Calculated properties

- MnFeZr₂O₅N [P31m, #157]: r2SCAN+U total spin moment 0.00 μB per formula unit